[LDA] monoclinic Al2B4AsP5 (Cm) (remark: doubtful: it includes the strain energy of another functional's geometry): formation energy = -0.19 eV per atom
[r2SCAN with HSE06 band edges] orthorhombic Ga2Al2As2O9 (Pbam), V_As (remark: further charges may be stable): unpaired electrons (charge -2) = 1, unpaired electrons (charge -3) = 0.00
[r2SCAN] FeP4 (C2221): energy above hull = 27 meV/atom, cohesive energy = 3.97 eV/atom, density = 4.24 g/cm³; vs measured: density = 4.22 g/cm³ (orthorhombic high-pressure (p), 298 K, X-ray density)
[r2SCAN] tetragonal Rb2MgCdF6 (P4/mmm): density = 4.60 g/cm³, energy above competing phases = 15 meV/atom, cohesive energy = 4.08 eV/atom
[r2SCAN] CaPdSn (P-62m): formation energy = -0.81 eV per atom
[TASK] trigonal GaAlPAs(11-20) surface (P3m1), t_film = 3.9 Å: surface ionization energy = 6.01 eV
[r2SCAN] orthorhombic Sc3AlN (Cmmm): field gradient Vzz (Al) = 1.80 ×10²¹ V/m², field gradient's asymmetry (Al) = 0.12, quadrupole coupling size (Al) = 6.36 MHz, highest NQR line (Al) = 1.90 MHz, field gradient Vzz (N) = -0.42 ×10²¹ V/m², field gradient's asymmetry (N) = 0.25
[r2SCAN] hexagonal CaLa2Cu6 (P6/mmm): formation energy = -0.15 eV per atom
[r2SCAN+U] bastnaesite cerium(III) carbonate fluoride: energy above hull = 0.0 meV/atom, density = 5.09 g/cm³; vs measured: density = 4.948 g/cm³ (bastnaesite)
[r2SCAN] Nb2CrB2 (P4/mbm), (100) surface, ending in half a plane of Cr over B: moment within spheres of topmost atoms (Cr) = 3.44 μB
[G0W0+BSE] double perovskite Rb2NaInF6: binding energy of the lowest direct exciton = 2.131 eV, energy of the lowest bright exciton = 7.855 eV, refractive index at 589 nm with excitons = 1.452
[r2SCAN+U] monoclinic AgNi3Fe2O4(BO3)2 (P21/c): density = 5.39 g/cm³, energy above competing phases = 48 meV/atom
[r2SCAN] cubic Nb7Bi(321) surface (Im-3m): surface energy = 2.04 J/m²
[r2SCAN+rVV10] monoclinic C14H8MnN8 (C2/c): electron mass (along a) = 2.2 m_e
[r2SCAN with HSE06 band edges] B4 zinc monoxide, As_O (remark: further charges may be stable): transition level above valence band (+3/+1) = 0.90 eV, transition level below conduction band (+3/+1) = 1.63 eV, transition level above valence band (0/-1) = 2.00 eV, transition level below conduction band (0/-1) = 0.53 eV; vs measured: ZnO (P63mc): defect level above the valence band = 115 meV (for As, As-related acceptor, shallower of two, photoluminescence)
[r2SCAN] ZnGaAlS4 (I-4) (remark: signs depend on the cell's orientation): Pockels coefficient (r63) = -2.07 pm/V, Pockels coefficient (r41) = -1.98 pm/V, Pockels coefficient (r51) = 0.27 pm/V, Pockels coefficient (r13) = 0.20 pm/V